DFT results

At the MS-B86bl level, Co3CuSn4 [P3m1] shows a magnetic moment per atom of 0.61 Bohr magnetons per atom.
According to r2SCAN+rVV10, AuSbTe3 [R-3m] has a magnetic moment per atom of 0.00 Bohr magnetons per atom.
According to r2SCAN, PPd5V [P4/mmm] has a magnetic moment per atom of 0.31 Bohr magnetons per atom.
At the r2SCAN level, Mg3SnO5 [Cmcm] shows a magnetic moment per atom of 0.00 Bohr magnetons per atom.
At the r2SCAN level, CdCoGd4 [F-43m] shows a magnetic moment per atom of 0.00 Bohr magnetons per atom.
At the optB88-vdW level, Ni2Cu2Zn [R-3m] shows a magnetic moment per atom of 0.15 Bohr magnetons per atom.
According to r2SCAN, TaNi14Sn [P4/mmm] has a magnetic moment per atom of 0.00 Bohr magnetons per atom.
At the PBEsol level, CoNi4Pd [F-43m] (remark: doubtful) shows a magnetic moment per atom of 0.77 Bohr magnetons per atom.
Measurements on CrO2 (P42/mnm) find a saturation moment per atom of 0.677 μB (0 K). According to r2SCAN+U, chromium(IV) oxide [Pbcn] has a magnetic moment per atom of 0.67 Bohr magnetons per atom.
According to r2SCAN, AcCuO6Te [P312] has a magnetic moment per atom of 0.22 Bohr magnetons per atom.
At the r2SCAN level, KZnSb [P63/mmc] shows a magnetic moment per atom of 0.00 Bohr magnetons per atom.
At the r2SCAN level, MnPd6Sb [P4/mmm] shows a magnetic moment per atom of 0.00 Bohr magnetons per atom.
According to r2SCAN+rVV10, IrS4Sn [Pbcm] has a magnetic moment per atom of 0.00 Bohr magnetons per atom.
At the r2SCAN level, Au2Ni9O13 [Pm] (remark: the magnetic order is undecided) shows a magnetic moment per atom of 0.03 Bohr magnetons per atom.
According to PBEsol+SOC, AlCr3Pt12 [P4/mmm] has a magnetic moment per atom of 0.48 Bohr magnetons per atom.
At the r2SCAN level, C3CaZr5 [P4/mmm] shows a magnetic moment per atom of 0.00 Bohr magnetons per atom.